DFT results

According to r2SCAN meta-GGA, the La8Pd9Se12(101) surface (I-42d) (remark: may be polar) has a surface energy of 0.68 J/m2. At the r2SCAN+rVV10 level, the La4PdAg3(110) surface (P4/mmm) (5.3 Å thick) shows a surface energy of 0.95 J/m2. According to r2SCAN+U, the FePO4(301) surface (I41/amd) has a surface energy of 0.71 J/m2. According to r2SCAN meta-GGA, the Sr3Mg2CdZn3Sb6(11-20) surface (P3m1) has a surface energy of 0.54 J/m2. At the r2SCAN meta-GGA level, the V3P(110) surface (P42/n) shows a surface energy of 2.18 J/m2. At the MACE-MPA-0 (machine-learned potential) level, the (100) surface of CrIr2Rh (I-4m2) (5.6 Å film) shows a surface energy of 2.56 J/m2. At the r2SCAN+rVV10 level, the SiClF3(111) surface (Cmc21) shows a surface energy of 0.10 J/m2. At the r2SCAN+rVV10 level, the CaIn2Se4(111) surface (Pnma) shows a surface energy of 0.62 J/m2. According to r2SCAN meta-GGA, the B2 VTc(210) surface has a surface energy of 3.51 J/m2. At the r2SCAN meta-GGA level, the Fe2VSi(111) surface (Fm-3m) (top layer half a plane of V, then Fe) shows a surface energy of 2.84 J/m2. At the r2SCAN meta-GGA level, the (100) surface of Bi3Ti3O11 (Pn-3) shows a surface energy of 0.74 J/m2. At the r2SCAN meta-GGA level, the Ta2NbW3Mo6(001) surface (Immm) (top layer TaWMo2, then NbWMo2) shows a surface energy of 3.15 J/m2. According to PET-MAD-S 1.6 (machine-learned potential), the Ti2ZnN MAX phase(10-10) surface (10.3 Å thick) has a surface energy of 2.50 J/m2. According to r2SCAN meta-GGA, the NaMg4As3(001) surface (P4/mmm) has a surface energy of 0.15 J/m2. According to DFT (PBEsol), the Mn2NbAl(210) surface (Fm-3m) has a surface energy of 2.79 J/m2. According to r2SCAN+rVV10, the (10-1) surface of BiTeSe (C2/m) (ending in Te over Bi) has a surface energy of 0.39 J/m2. At the r2SCAN meta-GGA level, the AcHf2N3(103) surface (Immm) shows a surface energy of 1.44 J/m2. At the r2SCAN meta-GGA level, the LuMn6AlGe5(10-11) surface (P-6m2) shows a surface energy of 1.37 J/m2. At the r2SCAN meta-GGA level, the (121) surface of Rb3NaTe2 (Ibam) shows a surface energy of 0.19 J/m2. At the PET-MAD-S 1.6 (machine-learned potential) level, the elpasolite-type Cs2NaAlF6(110) surface (9.1 Å thick) shows a surface energy of 0.45 J/m2. According to r2SCAN meta-GGA, the anti-ThCr2Si2-type Er2BiO2(103) surface has a surface energy of 0.90 J/m2. According to DFT (PBEsol), the (111) surface of Bi2GeO5 (Cmc21) has a surface energy of 0.82 J/m2. According to r2SCAN meta-GGA, the (211) surface of HfTiW4 (F-43m) has a surface energy of 3.30 J/m2. According to r2SCAN meta-GGA, the kesterite Ag2ZnGeS4(110) surface has a surface energy of 0.56 J/m2. At the r2SCAN meta-GGA level, the Zr2Ni6Rh(010) surface (C2/m) shows a surface energy of 2.23 J/m2. At the r2SCAN meta-GGA level, the Mn3Ta2O8(100) surface (I41/a) (remark: perhaps lowered by a distortion) shows a surface energy of 0.93 J/m2. According to GAM, the (11-20) surface of Ni2AgAl3 (P3m1) (5.6 Å film) (remark: doubtful: it includes the strain energy of another functional's geometry) has a surface energy of 1.89 J/m2. According to r2SCAN meta-GGA, the ordered Mg0.5Hg0.5O(11-26) surface (R-3m) (top layer O, then MgHg) has a surface energy of 1.00 J/m2. According to r2SCAN meta-GGA, the LiZnTiVN4(110) surface (I-4) has a surface energy of 1.81 J/m2. At the DFT (PBEsol) level, the (11-20) surface of Ta3Fe3BiSb2 (P3m1) (no spin) shows a surface energy of 2.19 J/m2. According to r2SCAN meta-GGA, the Zn3Ga10GeAs14(11-3) surface (C2) has a surface energy of 0.73 J/m2. At the r2SCAN+rVV10 level, the (001) surface of Bi15Po2O16Cl15 (P4mm) (remark: may be polar) shows a surface energy of 0.25 J/m2.